Simulation summary

Formula & Symmetry & System & Functional & Remark & Result \\
\hline
MgSrH$_{4}$ & Cmc2$_{1}$, no. 36 & holes & HSE06 with spin–orbit coupling & - & Seebeck coefficient (1e+18 cm⁻³ doping, 300 K) 468 uV/K; Seebeck coefficient (1e+19 cm⁻³ doping, 300 K) 274 uV/K; Seebeck coefficient (1e+20 cm⁻³ doping, 300 K) 109 uV/K; Seebeck coefficient (1e+21 cm⁻³ doping, 300 K) 55 uV/K \\
GaPt$_{12}$Mg$_{3}$ & P4/mmm, no. 123 & - & r²SCAN & - & n(Pt 5d) per atom summed over filled states 9.0; occupied Pt 5d band center relative to the Fermi level -3.35 eV; n(Ga 4s) per atom summed over filled states 1.3; occupied Ga 4s band center relative to the Fermi level -6.65 eV; n(Ga 4p) per atom summed over filled states 2.2; occupied Ga 4p band center relative to the Fermi level -4.95 eV \\
RbNaPH & P3m1 & - & r2SCAN+rVV10 & - & mean atomic volume 24.4 Å³ per atom \\
Sc$_{2}$BaTe$_{4}$(010) surface & P2/m, no. 10 & - & r²SCAN & - & surface energy 0.41 J/m2 \\
Ag2InGaO4 & P-3m1 & Si on Ga's site & HSE & - & (+1/0) level relative to the valence band maximum 1.70 eV; (+1/0) level's depth below the conduction band minimum 0.05 eV \\
AlHfZrON glass (15.2 at.% Al, 14.8 at.% Hf, 10 at.% Zr, 34.8 at.% O and 25.2 at.% N) & - & - & r2SCAN with HSE06's shift & a learned potential made the glass & theoretical optical band gap E$_{g}$ from the Tauc plot 3.430 eV; refractive index n at λ = 633 nm 2.279 \\
Cd$_{3}$HgS$_{4}$ & P$\bar{4}$3m, no. 215 & interstitial cadmium, in the growth that favours it most & r2SCAN+rVV10 with HSE06 band edges & further charges may be stable & defect formation energy with E$_{F}$ halfway between the VBM and CBM 1.21 eV \\
Zn$_{3}$AuPt$_{4}$ & I4/mmm, no. 139 & - & r²SCAN & - & E$_{f}$ -0.46 eV/atom \\